First-principles data

compound  symmetry  method  result
NbRhO4  P2/c  DFT (r2SCAN)  average self-force constant of Rh 463 N/m; average self-force constant of Nb 386 N/m; average self-force constant of O 230 N/m
Ni9O10  P-1  r2SCAN+U  average self-force constant of Ni 239 N/m; average self-force constant of O 184 N/m